DFT results

Compound & Space group & System & Method & Calculated SOC-corrected band gap [eV] \\
\hline
CuGa0.25B0.75S2 & I-42d & random alloy & HSE06 & 2.84 \\